Task: estimate the PBEsol result for tetragonal Sb2O2Se (I4/mmm).
Answer: frequency of the lowest Γ-point optical mode (negative values denote imaginary frequencies) -50.35 cm-1